First-principles data

[PET-OMat-S (machine-learned potential)] K2Mg2PSb (P4mm): stiffness matrix element C44 = 12.89 GPa, Poisson's ratio from the Hill-averaged bulk and shear moduli = 0.219, longitudinal sound speed in the polycrystalline material = 4.176 km/s, isotropic aggregate VS = 2.505 km/s, ΘD (elastic) = 268.6 K
[DFT-r2SCAN] Sc3InAl (Cmcm): slope of ln(magnetic moment) vs. ln(volume) = 1.11
[DFT-r2SCAN] NbCaF6 (C2, monoclinic): magnetization = 0.094 T
[DFT-r2SCAN] Ni5Mn5Li3Ge5 (C2, monoclinic): magnetic moment per atom = 1.0 μB per atom